Calculated properties

r2SCAN meta-GGA gives a bromine interstitial in tetragonal Eu-Ni-In compound EuNiIn5 [P4/mmm] a relaxation volume of one Br interstitial of 39.6 Å³ and a net cell magnetic moment change ΔM for one added Br atom of 0.00 Bohr magnetons.